r2SCAN predicts that La₃Ti₂O₄N₃ [Immm] has a ΔE_hull of 33 meV per atom, a cohesive energy of the solid of 6.68 eV/atom and a ρ of 6.43 g/cm³.